Calculated properties

With B3LYP, we obtain for α-alumina (space group R-3c) a unit cell volume (hexagonal axes, Z = 6) of 258.3 Å³. Calculations on Ga2BAlN3As (space group Pm) with GGA-PBEsol yield a unit cell volume (8 atoms) of 94.68 Å³. With r²SCAN, we obtain for GeSi (space group P2₁) a unit cell volume (12 atoms) of 234.3 Å³. With r²SCAN, we obtain for H₂KO₃PS (space group Cm) a unit cell volume of 227.2 Å³, a number of atoms in the cell of 16 and a volume per atom of 14.20 Å³. Calculations on C19H13Cl2NO2S (space group P-1) with r²SCAN+rVV10 yield a unit cell volume (Z = 2) of 829.2 Å³. Calculations on Ga₁₂La₄Pd (space group Im-3m) with r²SCAN yield a unit cell volume of 704.8 Å³ and a number of formula units Z of 2. Calculations on tin nitride (space group P31c) with GGA-PBE yield a unit cell volume (28 atoms) of 487.5 Å³. With MACE-MPA-0 (machine-learned potential), we obtain for MnNb₂Zr (space group Immm) a unit cell volume (Z = 2) of 137.9 Å³. With rev-vdW-DF2, we obtain for C₃HfY₂ (space group I4/mmm) a unit cell volume (12 atoms) of 176.8 Å³. Calculations on HfN₃TiZr (space group P3m1) with PET-MAD-S 1.6 (machine-learned potential) yield a unit cell volume of 66.85 Å³ and a number of formula units Z of 1. Calculations on manganese chromate (space group P2₁/c) with r²SCAN+U yield a unit cell volume of 112.4 Å³ and a number of atoms in the cell of 12. Calculations on Cu₂GeMgSe₄ (space group I-4) with GGA-PBEsol yield a unit cell volume (Z = 2) of 358.2 Å³ and a volume per atom of 22.39 Å³. With r²SCAN, we obtain for Ag₂CeLaO₂Se₂ (space group P4mm) a unit cell volume of 158.9 Å³, a number of atoms in the cell of 8 and a volume per atom of 19.86 Å³. With GGA-PBE, we obtain for ruthenium (space group Fm-3m) a unit cell volume (4 atoms) of 55.88 Å³. With MACE-MPA-0 (machine-learned potential), we obtain for Cd₃SeTe₂ (space group Imm2) a unit cell volume of 412.5 Å³ and a number of formula units Z of 2. Calculations on Cu₂TiZr (space group P4mm) with PET-OMat-S (machine-learned potential) yield a unit cell volume (12 atoms) of 191.7 Å³. With r²SCAN, we obtain for AuCu₃Zn₄ (space group P4/mmm) a unit cell volume (8 atoms) of 106.3 Å³ and a volume per atom of 13.29 Å³. With optB88-vdW, we obtain for rock-salt chromium monocarbide a unit cell volume (Z = 4) of 69.76 Å³ and a volume per atom of 8.720 Å³. Calculations on high-temperature tetragonal La₂NiO₄ with PET-OMat-S (machine-learned potential) yield a unit cell volume (14 atoms) of 205.3 Å³. Calculations on La₂MoO₆ (space group I4₁/acd) with r²SCAN+U yield a unit cell volume of 1081 Å³ and a number of atoms in the cell of 72. With r²SCANh, we obtain for perrierite-type O₂₂Si₄Sr₄Ti₅ (space group C2/m) a unit cell volume of 844.9 Å³ and a number of formula units Z of 2. With r²SCAN, we obtain for RhRu₃Sc₄ (space group I4/mmm) a unit cell volume of 261.1 Å³ and a number of atoms in the cell of 16. Calculations on K2LiCoH6 (space group Fm-3m) with GGA-PBEsol yield a unit cell volume of 437.2 Å³, a number of atoms in the cell of 40 and a volume per atom of 10.93 Å³. With r²SCAN, we obtain for Mn2Fe3Co2 (space group C2/m) a unit cell volume (Z = 2) of 171.7 Å³. Calculations on CaCO3 (space group Ama2) with HSE06 yield a unit cell volume of 250.4 Å³ and a number of formula units Z of 4. Calculations on MnTiAsP (space group P3m1) with MACE-MPA-0 (machine-learned potential) yield a unit cell volume of 62.10 Å³ and a number of formula units Z of 1. With PBE+D3, we obtain for AlAs₂Ga (space group P3m1) a unit cell volume (4 atoms) of 94.45 Å³. With r²SCAN+D3(BJ), we obtain for CdI2 (space group R-3m) a unit cell volume (hexagonal axes) of 1629 Å³, a number of atoms in the cell of 45 and a volume per atom of 36.21 Å³. Calculations on NdOSbSe₂ (space group P4/nmm) with r²SCAN+rVV10 yield a unit cell volume of 233.5 Å³ and a number of formula units Z of 2. With SevenNet-l3i5 (machine-learned potential), we obtain for Ta4HfV3C6 (space group P1) a unit cell volume (14 atoms) of 166.9 Å³ and a volume per atom of 11.92 Å³. With rev-vdW-DF2, we obtain for CuBiNCl (space group R3m) a unit cell volume (hexagonal axes, 12 atoms) of 212.3 Å³. With r²SCAN, we obtain for Pb₃Se₄Zn (space group R-3m) a unit cell volume (hexagonal axes) of 637.5 Å³ and a number of formula units Z of 3.